Simulation summary

Crystal	Symmetry	Case	Functional	Electronic heat capacity coefficient γ [mJ/(mol K²)]	observed
Ti₃NiS₆	R3̄	-0.8% equibiaxial strain in (0001)	PBEsol+DMFT	11.58	unstrained Ni0.3333TiS2 (alloy): Sommerfeld coefficient 10 mJ/(mol K²)
CaCo₂As₂	P3̄m1	-	PBEsol+DMFT	14.430	-